Calculated properties

[DFT-r2SCAN] MnTi₃Te₆ in R-3, rhombohedral: energy above the convex hull = 12 meV atom⁻¹, cohesion energy = 3.88 eV/atom, DOS at EF = 0.49 per eV per atom, unenhanced Sommerfeld coefficient γ = 11.5 mJ/(mol K²), density ρ = 6.09 g/cc, ΔEf with SOC = -0.783 eV/atom
[DFT-r2SCAN] Mg₂Pd₃Al₂ in R-3m, rhombohedral: energy above the convex hull = 56 meV atom⁻¹, cohesion energy = 4.00 eV/atom, DOS at EF = 0.27 per eV per atom, unenhanced Sommerfeld coefficient γ = 4.48 mJ/(mol K²), density ρ = 6.13 g/cc
[DFT-r2SCAN] BaIrPd₂Ga₄ in R-3m, rhombohedral: energy above the convex hull = 81 meV atom⁻¹, cohesion energy = 4.17 eV/atom, DOS at EF = 0.45 per eV per atom, unenhanced Sommerfeld coefficient γ = 8.48 mJ/(mol K²), density ρ = 8.78 g/cc, ΔEf with SOC = -0.568 eV/atom
[r²SCAN+rVV10] TaRuSe₄ in Pmn2₁, orthorhombic: energy above the convex hull = 27 meV atom⁻¹, cohesion energy = 5.02 eV/atom, DOS at EF = 0.23 per eV per atom, unenhanced Sommerfeld coefficient γ = 3.18 mJ/(mol K²), density ρ = 7.68 g/cc, ΔEf with SOC = -0.716 eV/atom
[r²SCAN+rVV10] La₃BiPN in P2₁/m, monoclinic: energy above the convex hull = 110 meV atom⁻¹, cohesion energy = 5.44 eV/atom, DOS at EF = 0.03 per eV per atom, unenhanced Sommerfeld coefficient γ = 0.48 mJ/(mol K²), density ρ = 6.06 g/cc, ΔEf with SOC = -1.510 eV/atom
[DFT-r2SCAN] CaZr2S4 in Cmcm: energy above the convex hull = 66 meV atom⁻¹, cohesion energy = 5.58 eV/atom, DOS at EF = 0.36 per eV per atom, unenhanced Sommerfeld coefficient γ = 5.88 mJ/(mol K²), density ρ = 4.00 g/cc
[DFT-r2SCAN] La2FeCoGe2C in Cm: energy above the convex hull = 50 meV atom⁻¹, cohesion energy = 5.21 eV/atom, DOS at EF = 0.32 per eV per atom, unenhanced Sommerfeld coefficient γ = 5.32 mJ/(mol K²), density ρ = 6.94 g/cc
[DFT-r2SCAN] Ca₁₂Cu₆Ga in Im-3, cubic: energy above the convex hull = 60 meV atom⁻¹, cohesion energy = 2.78 eV/atom, DOS at EF = 0.76 per eV per atom, unenhanced Sommerfeld coefficient γ = 34.2 mJ/(mol K²), density ρ = 2.91 g/cc
[DFT-r2SCAN] FePdPt₄ in P4/mmm, tetragonal: energy above the convex hull = 64 meV atom⁻¹, cohesion energy = 5.41 eV/atom, DOS at EF = 1.06 per eV per atom, unenhanced Sommerfeld coefficient γ = 15.00 mJ/(mol K²), density ρ = 17.65 g/cc, ΔEf with SOC = -0.155 eV/atom
[DFT-r2SCAN] Pa₈TiS₁₇ in C2/m, monoclinic: energy above the convex hull = 0.0 meV atom⁻¹, cohesion energy = 5.99 eV/atom, DOS at EF = 0.33 per eV per atom, unenhanced Sommerfeld coefficient γ = 20.0 mJ/(mol K²), density ρ = 6.94 g/cc, ΔEf with SOC = -1.915 eV/atom
[DFT-r2SCAN] LaTiRh in P4/nmm, tetragonal: energy above the convex hull = 57 meV atom⁻¹, cohesion energy = 5.27 eV/atom, DOS at EF = 1.10 per eV per atom, unenhanced Sommerfeld coefficient γ = 7.74 mJ/(mol K²), density ρ = 7.24 g/cc
[r²SCAN+U] Mn₂TaO₅ in Cmcm, orthorhombic: energy above the convex hull = 88 meV atom⁻¹, DOS at EF = 0.31 per eV per atom, unenhanced Sommerfeld coefficient γ = 5.84 mJ/(mol K²), density ρ = 6.04 g/cc, ΔEf with SOC = -2.500 eV/atom
[DFT-r2SCAN] In₆Ga₈Sn in R-3, rhombohedral: energy above the convex hull = 80 meV atom⁻¹, cohesion energy = 2.61 eV/atom, DOS at EF = 0.40 per eV per atom, unenhanced Sommerfeld coefficient γ = 14.2 mJ/(mol K²), density ρ = 6.40 g/cc, ΔEf with SOC = 0.079 eV/atom
[DFT-r2SCAN] MgMn₂B₆ in Immm, orthorhombic: energy above the convex hull = 71 meV atom⁻¹, cohesion energy = 5.28 eV/atom, DOS at EF = 0.29 per eV per atom, unenhanced Sommerfeld coefficient γ = 6.12 mJ/(mol K²), density ρ = 4.15 g/cc
[r²SCAN+U] Cu3RuF8 in P21: energy above the convex hull = 92 meV atom⁻¹, DOS at EF = 0.31 per eV per atom, unenhanced Sommerfeld coefficient γ = 8.9 mJ/(mol K²), density ρ = 4.95 g/cc
[DFT-r2SCAN] CaPt₂Cu₃ in P6/mmm, hexagonal: energy above the convex hull = 75 meV atom⁻¹, cohesion energy = 4.63 eV/atom, DOS at EF = 0.34 per eV per atom, unenhanced Sommerfeld coefficient γ = 4.80 mJ/(mol K²), density ρ = 10.71 g/cc, ΔEf with SOC = -0.418 eV/atom
[r²SCAN+rVV10] AlSnSe in R-3m, rhombohedral: energy above the convex hull = 169 meV atom⁻¹, cohesion energy = 3.69 eV/atom, DOS at EF = 0.21 per eV per atom, unenhanced Sommerfeld coefficient γ = 1.47 mJ/(mol K²), density ρ = 4.43 g/cc, ΔEf with SOC = -0.385 eV/atom
[r²SCAN+rVV10] La₄NBrCl₄ in C2/m, monoclinic: energy above the convex hull = 53 meV atom⁻¹, cohesion energy = 5.07 eV/atom, DOS at EF = 0.08 per eV per atom, unenhanced Sommerfeld coefficient γ = 1.8 mJ/(mol K²), density ρ = 4.80 g/cc
[DFT-r2SCAN] V4WAl in Cmmm: energy above the convex hull = 93 meV atom⁻¹, cohesion energy = 5.16 eV/atom, DOS at EF = 0.90 per eV per atom, unenhanced Sommerfeld coefficient γ = 12.72 mJ/(mol K²), density ρ = 8.16 g/cc, ΔEf with SOC = -0.115 eV/atom
[DFT-r2SCAN] LaAg₂Al₄ in Cmmm, orthorhombic: energy above the convex hull = 112 meV atom⁻¹, cohesion energy = 3.68 eV/atom, DOS at EF = 0.44 per eV per atom, unenhanced Sommerfeld coefficient γ = 7.35 mJ/(mol K²), density ρ = 5.48 g/cc
[DFT-r2SCAN] Zr₅Sb in Cmmm, orthorhombic: energy above the convex hull = 90 meV atom⁻¹, cohesion energy = 5.46 eV/atom, DOS at EF = 1.13 per eV per atom, unenhanced Sommerfeld coefficient γ = 16.02 mJ/(mol K²), density ρ = 7.06 g/cc, ΔEf with SOC = -0.294 eV/atom
[DFT-r2SCAN] Mg₄Ni in Ibam, orthorhombic: energy above the convex hull = 21 meV atom⁻¹, cohesion energy = 2.35 eV/atom, DOS at EF = 0.35 per eV per atom, unenhanced Sommerfeld coefficient γ = 4.15 mJ/(mol K²), density ρ = 2.65 g/cc
[DFT-r2SCAN] W2MnRh9 in P4/mmm: energy above the convex hull = 2 meV atom⁻¹, cohesion energy = 5.96 eV/atom, DOS at EF = 0.55 per eV per atom, unenhanced Sommerfeld coefficient γ = 15.6 mJ/(mol K²), density ρ = 13.31 g/cc, ΔEf with SOC = -0.272 eV/atom
[DFT-r2SCAN] Pd₂₁Sn₂P₆ in Fm-3m, cubic: energy above the convex hull = 18 meV atom⁻¹, cohesion energy = 4.41 eV/atom, DOS at EF = 0.21 per eV per atom, unenhanced Sommerfeld coefficient γ = 13.9 mJ/(mol K²), density ρ = 10.07 g/cc, ΔEf with SOC = -0.507 eV/atom
[DFT-r2SCAN] Na2CuSe2 in Cmc21: energy above the convex hull = 56 meV atom⁻¹, cohesion energy = 3.03 eV/atom, DOS at EF = 0.71 per eV per atom, unenhanced Sommerfeld coefficient γ = 8.40 mJ/(mol K²), density ρ = 4.00 g/cc
[DFT-r2SCAN] Sc₃MnNi₂ in P4/mmm, tetragonal: energy above the convex hull = 36 meV atom⁻¹, cohesion energy = 4.42 eV/atom, DOS at EF = 0.64 per eV per atom, unenhanced Sommerfeld coefficient γ = 9.06 mJ/(mol K²), density ρ = 5.05 g/cc
[DFT-r2SCAN] Y₃Ge₂ in P4/mbm, tetragonal: energy above the convex hull = 80 meV atom⁻¹, cohesion energy = 4.91 eV/atom, DOS at EF = 0.55 per eV per atom, unenhanced Sommerfeld coefficient γ = 6.45 mJ/(mol K²), density ρ = 5.59 g/cc
[DFT-r2SCAN] Ca₂La₃ in R-3m, rhombohedral: energy above the convex hull = 19 meV atom⁻¹, cohesion energy = 3.17 eV/atom, DOS at EF = 1.07 per eV per atom, unenhanced Sommerfeld coefficient γ = 12.55 mJ/(mol K²), density ρ = 4.10 g/cc
[DFT-r2SCAN] YCoSn in C2/m, monoclinic: energy above the convex hull = 191 meV atom⁻¹, cohesion energy = 4.41 eV/atom, DOS at EF = 0.54 per eV per atom, unenhanced Sommerfeld coefficient γ = 3.84 mJ/(mol K²), density ρ = 7.09 g/cc, ΔEf with SOC = -0.379 eV/atom
[DFT-r2SCAN] Ag₁₂InAl₃ in P4/mmm, tetragonal: energy above the convex hull = 39 meV atom⁻¹, cohesion energy = 3.00 eV/atom, DOS at EF = 0.28 per eV per atom, unenhanced Sommerfeld coefficient γ = 10.6 mJ/(mol K²), density ρ = 9.06 g/cc
[DFT-r2SCAN] Pd5Pt2Zn4 in C2/m: energy above the convex hull = 62 meV atom⁻¹, cohesion energy = 3.87 eV/atom, DOS at EF = 0.35 per eV per atom, unenhanced Sommerfeld coefficient γ = 9.0 mJ/(mol K²), density ρ = 12.42 g/cc, ΔEf with SOC = -0.432 eV/atom
[DFT-r2SCAN] SrCu2Ge2 in I4/mmm: energy above the convex hull = 0.0 meV atom⁻¹, cohesion energy = 3.87 eV/atom, DOS at EF = 0.31 per eV per atom, unenhanced Sommerfeld coefficient γ = 3.60 mJ/(mol K²), density ρ = 6.49 g/cc